Simulation summary

r2SCAN+U+rVV10 shifted to the HSE06 gap predicts that RbFe2AuCl8 in P-1 has a refractive index at long wavelengths of 1.85, an electronic permittivity of 3.41, a refractive index at 589 nm of 1.94, a birefringence at long wavelengths of 0.087, a birefringence at 589 nm of 0.105 and an onset of direct absorption at 1 per μm of 2.75 eV.
DFT-PBEsol predicts that SrCaPd2O6 in #38 (-2.4% uniaxial strain parallel to [010]) has a calculated band gap of 0.65 eV.